Computed values

r2SCAN+rVV10 run on BaCuPuSe4 (P2_1/m) finished: volume = 25 Å³/atom
r²SCAN run on Ga3AlNAs3 (P3m1) finished: formation energy = -0.3 eV/atom
r²SCAN run on CaCeCuS4 (P21/m) finished: volume = 21 Å³/atom
HSE06 with spin–orbit coupling run on HgCd2O3 (Imm2), negative charge carriers (e⁻) finished: Seebeck coefficient at 600 K (doping 1e+18 per cm³) = -197 μV/K, Seebeck coefficient at 600 K (doping 1e+19 per cm³) = -115 μV/K, Seebeck coefficient at 600 K (doping 1e+20 per cm³) = -48 μV/K